DFT results

When MgIn2P4S12 in #3 is calculated with r²SCAN+rVV10, the magnetic moment per formula unit is 0.00 μB.
We ran r²SCAN on SnS in #194 and found that its magnetic moment per formula unit is 0.00 μB.